RuSnS [P2$_1$/c] was studied in DFT-r2SCAN, where its 5s-projected electron count per Sn site in the occupied bands equals 1.5, its E$_F$-referenced center of mass of the occupied Sn 5s partial DOS equals -6.86 eV, its 5p-projected electron count per Sn site in the occupied bands equals 2.3, its E$_F$-referenced center of mass of the occupied Sn 5p partial DOS equals -2.98 eV, its 4d-projected electron count per Ru site in the occupied bands equals 7.3 and its E$_F$-referenced center of mass of the occupied Ru 4d partial DOS equals -2.41 eV.

BaPd2P4 [I4/mmm] was studied in DFT-r2SCAN, where its 5p-projected electron count per Ba site in the occupied bands equals 6.0, its E$_F$-referenced center of mass of the occupied Ba 5p partial DOS equals -13.67 eV, its 4d-projected electron count per Pd site in the occupied bands equals 9.3, its E$_F$-referenced center of mass of the occupied Pd 4d partial DOS equals -3.69 eV, its 3p-projected electron count per P site in the occupied bands equals 3.6 and its E$_F$-referenced center of mass of the occupied P 3p partial DOS equals -4.62 eV.

Y5Zn4Ga [P4/mmm] was studied in DFT-r2SCAN, where its 4p-projected electron count per Ga site in the occupied bands equals 2.4 and its E$_F$-referenced center of mass of the occupied Ga 4p partial DOS equals -1.91 eV.

GaPtPd$_2$ [P4/mbm] was studied in DFT-r2SCAN, where its 4p-projected electron count per Ga site in the occupied bands equals 2.0 and its E$_F$-referenced center of mass of the occupied Ga 4p partial DOS equals -4.15 eV.

Pd8Bi4S [Pmm2] was studied in DFT-r2SCAN, where its 3p-projected electron count per S site in the occupied bands equals 4.4 and its E$_F$-referenced center of mass of the occupied S 3p partial DOS equals -4.96 eV.

Within DFT-r2SCAN, Rb$_3$Al$_2$P$_3$O$_{12}$ [Cmc2$_1$] is found to have a 4p-projected electron count per Rb site in the occupied bands of 6.0, a band center ε_4p − E$_{VBM}$ of occupied Rb states of -8.58 eV, a 3p-projected electron count per Al site in the occupied bands of 0.7, a band center ε_3p − E$_{VBM}$ of occupied Al states of -5.21 eV, a 3p-projected electron count per P site in the occupied bands of 1.1 and a band center ε_3p − E$_{VBM}$ of occupied P states of -5.24 eV.

Y5MgZn6 [Immm] was studied in DFT-r2SCAN, where its 4d-projected electron count per Y site in the occupied bands equals 2.6, its E$_F$-referenced center of mass of the occupied Y 4d partial DOS equals -1.77 eV, its 3d-projected electron count per Zn site in the occupied bands equals 9.9 and its E$_F$-referenced center of mass of the occupied Zn 3d partial DOS equals -7.24 eV.

LaRhSi2 [R-3m] was studied in DFT-r2SCAN, where its 3p-projected electron count per Si site in the occupied bands equals 2.7 and its E$_F$-referenced center of mass of the occupied Si 3p partial DOS equals -3.48 eV.

NiVSb$_2$ [Pnma] was studied in DFT-r2SCAN, where its 5p-projected electron count per Sb site in the occupied bands equals 3.5 and its E$_F$-referenced center of mass of the occupied Sb 5p partial DOS equals -3.82 eV.

NpCd$_2$TlO$_6$ [R3] was studied in DFT-r2SCAN, where its 6d-projected electron count per Np site in the occupied bands equals 1.8, its band center ε_6d − E$_{VBM}$ of occupied Np states equals -4.02 eV, its 5f-projected electron count per Np site in the occupied bands equals 3.5, its band center ε_5f − E$_{VBM}$ of occupied Np states equals -2.40 eV, its 2p-projected electron count per O site in the occupied bands equals 4.7 and its band center ε_2p − E$_{VBM}$ of occupied O states equals -2.61 eV.

InIrLa$_3$ [P2$_1$/m] was studied in DFT-r2SCAN, where its 5d-projected electron count per La site in the occupied bands equals 2.1, its E$_F$-referenced center of mass of the occupied La 5d partial DOS equals -1.86 eV, its 4f-projected electron count per La site in the occupied bands equals 0.2, its E$_F$-referenced center of mass of the occupied La 4f partial DOS equals -1.77 eV, its 5d-projected electron count per Ir site in the occupied bands equals 7.9 and its E$_F$-referenced center of mass of the occupied Ir 5d partial DOS equals -2.81 eV.

Within r2SCAN+rVV10, Ba$_3$NI$_3$ [C2/m] is found to have a 5p-projected electron count per Ba site in the occupied bands of 6.0, a band center ε_5p − E$_{VBM}$ of occupied Ba states of -12.62 eV, a 2p-projected electron count per N site in the occupied bands of 4.7, a band center ε_2p − E$_{VBM}$ of occupied N states of -0.24 eV, a 5p-projected electron count per I site in the occupied bands of 5.7 and a band center ε_5p − E$_{VBM}$ of occupied I states of -3.02 eV.

Within DFT-r2SCAN, manganese aluminum boride (Mn$_2$AlB$_2$) [P4/mbm] is found to have a 3d-projected electron count per Mn site in the occupied bands of 6.0, an E$_F$-referenced center of mass of the occupied Mn 3d partial DOS of -2.31 eV, a 3p-projected electron count per Al site in the occupied bands of 2.0, an E$_F$-referenced center of mass of the occupied Al 3p partial DOS of -5.57 eV, a 2p-projected electron count per B site in the occupied bands of 2.6 and an E$_F$-referenced center of mass of the occupied B 2p partial DOS of -5.12 eV.

Within r2SCAN+rVV10, SnCoBa [P4/nmm] is found to have a 5p-projected electron count per Sn site in the occupied bands of 3.7 and an E$_F$-referenced center of mass of the occupied Sn 5p partial DOS of -2.11 eV.

GaNi$_5$Ti$_6$ [P$\bar{1}$] was studied in DFT-r2SCAN, where its 4p-projected electron count per Ga site in the occupied bands equals 2.8 and its E$_F$-referenced center of mass of the occupied Ga 4p partial DOS equals -3.04 eV.

Within r2SCAN+rVV10, C$_{16}$H$_{16}$CoN$_2$O$_4$ [P$\bar{1}$] is found to have a 2p-projected electron count per C site in the occupied bands of 2.6, a band center ε_2p − E$_{VBM}$ of occupied C states of -5.92 eV, a 2p-projected electron count per O site in the occupied bands of 4.7 and a band center ε_2p − E$_{VBM}$ of occupied O states of -4.35 eV.

Zr$_3$Y$_2$CaN$_6$ [C2/m] was studied in DFT-r2SCAN, where its 4d-projected electron count per Y site in the occupied bands equals 1.6, its E$_F$-referenced center of mass of the occupied Y 4d partial DOS equals -3.83 eV, its 4d-projected electron count per Zr site in the occupied bands equals 2.2, its E$_F$-referenced center of mass of the occupied Zr 4d partial DOS equals -4.25 eV, its 2p-projected electron count per N site in the occupied bands equals 4.2 and its E$_F$-referenced center of mass of the occupied N 2p partial DOS equals -4.16 eV.

Rb2CoPdO4 [Amm2] was studied in r2SCAN+U, where its 4p-projected electron count per Rb site in the occupied bands equals 6.0, its band center ε_4p − E$_{VBM}$ of occupied Rb states equals -10.12 eV, its 3d-projected electron count per Co site in the occupied bands equals 6.9, its band center ε_3d − E$_{VBM}$ of occupied Co states equals -4.56 eV, its 4d-projected electron count per Pd site in the occupied bands equals 8.5 and its band center ε_4d − E$_{VBM}$ of occupied Pd states equals -1.83 eV.

ZrGaF$_5$ [P2$_1$/c] was studied in DFT-r2SCAN, where its 4s-projected electron count per Ga site in the occupied bands equals 1.8, its band center ε_4s − E$_{VBM}$ of occupied Ga states equals -1.80 eV, its 4p-projected electron count per Ga site in the occupied bands equals 0.5, its band center ε_4p − E$_{VBM}$ of occupied Ga states equals -3.78 eV, its 4d-projected electron count per Zr site in the occupied bands equals 1.4 and its band center ε_4d − E$_{VBM}$ of occupied Zr states equals -5.89 eV.

Ga$_4$RhRu$_2$La [R$\bar{3}$m] was studied in DFT-r2SCAN, where its 4d-projected electron count per Rh site in the occupied bands equals 8.4, its E$_F$-referenced center of mass of the occupied Rh 4d partial DOS equals -2.78 eV, its 4s-projected electron count per Ga site in the occupied bands equals 1.0, its E$_F$-referenced center of mass of the occupied Ga 4s partial DOS equals -6.89 eV, its 4p-projected electron count per Ga site in the occupied bands equals 2.0 and its E$_F$-referenced center of mass of the occupied Ga 4p partial DOS equals -3.37 eV.

Within DFT-r2SCAN, SrPt3Si [C2/m] is found to have a 5d-projected electron count per Pt site in the occupied bands of 9.1, an E$_F$-referenced center of mass of the occupied Pt 5d partial DOS of -3.56 eV, a 3p-projected electron count per Si site in the occupied bands of 2.9 and an E$_F$-referenced center of mass of the occupied Si 3p partial DOS of -4.75 eV.

Within DFT-r2SCAN, Ga$_3$Ru$_2$La [Cmcm] is found to have a 4s-projected electron count per Ga site in the occupied bands of 1.0, an E$_F$-referenced center of mass of the occupied Ga 4s partial DOS of -6.83 eV, a 4p-projected electron count per Ga site in the occupied bands of 2.0 and an E$_F$-referenced center of mass of the occupied Ga 4p partial DOS of -3.08 eV.

In$_5$Ag$_3$Ba$_2$ [Ibam] was studied in DFT-r2SCAN, where its 5p-projected electron count per Ba site in the occupied bands equals 6.0, its E$_F$-referenced center of mass of the occupied Ba 5p partial DOS equals -13.77 eV, its 4d-projected electron count per Ag site in the occupied bands equals 9.8, its E$_F$-referenced center of mass of the occupied Ag 4d partial DOS equals -4.94 eV, its 5s-projected electron count per In site in the occupied bands equals 1.3 and its E$_F$-referenced center of mass of the occupied In 5s partial DOS equals -5.34 eV.

W2FeB2 [P4/mbm] was studied in DFT-r2SCAN, where its 5d-projected electron count per W site in the occupied bands equals 5.0, its E$_F$-referenced center of mass of the occupied W 5d partial DOS equals -4.14 eV, its 3d-projected electron count per Fe site in the occupied bands equals 6.6, its E$_F$-referenced center of mass of the occupied Fe 3d partial DOS equals -3.37 eV, its 2p-projected electron count per B site in the occupied bands equals 2.6 and its E$_F$-referenced center of mass of the occupied B 2p partial DOS equals -5.45 eV.